Computed values

## chalcopyrite-ordered InGaAs2
r²SCAN+rVV10 and r²SCAN results
Frohlich constant for electrons: 0.052
polaron binding energy for electrons: 1.6 meV
polaron effective mass m*_p (electron): 0.033 m₀
α_h: 0.177
polaron binding energy for holes: 5.5 meV
effective LO phonon energy ħω_LO: 31 meV

## Cu2 O14 Sr9 Zn4 (C2/m, No. 12)
r2SCAN results
Frohlich constant for electrons: 2.30
polaron binding energy for electrons: 119 meV
polaron effective mass m*_p (electron): 0.91 m₀
α_h: 11.0
effective LO phonon energy ħω_LO: 50 meV

## molybdic anhydride (Pna2_1, No. 33)
r2SCAN results
Frohlich constant for electrons: 1.83
polaron binding energy for electrons: 137 meV
polaron effective mass m*_p (electron): 0.94 m₀
effective LO phonon energy ħω_LO: 75 meV

## rubidium germanium triiodide (P2_12_12_1, No. 19)
r²SCAN+rVV10 and r²SCAN results
Frohlich constant for electrons: 3.80
polaron binding energy for electrons: 58 meV
α_h: 3.68
polaron binding energy for holes: 57 meV
polaron mass for holes: 1.7 m₀
effective LO phonon energy ħω_LO: 15 meV